First-principles data

Formula  Space group  Theory  Result
RhPt$_6$In  C2/m, monoclinic  r2SCAN  E_above_hull 49 meV per atom; E$_{coh}$ 5.42 eV per atom; D(E$_F$) 1.05 per eV per atom; Sommerfeld constant without mass enhancement 19.84 mJ/(mol K²); mass per unit volume 18.45 g cm⁻³; heat of formation with spin-orbit effects included -0.169 eV per atom
SrPS$_4$  P$\bar{1}$, triclinic  r2SCAN+rVV10  heat capacity at 50 K and constant volume 39.6 J/(mol K); heat capacity at 100 K and constant volume 76.8 J/(mol K); heat capacity at 200 K and constant volume 113.4 J/(mol K); heat capacity at 298 K and constant volume 129.0 J/(mol K); heat capacity at 600 K and constant volume 143.4 J/(mol K); heat capacity at 1000 K and constant volume 147.6 J/(mol K)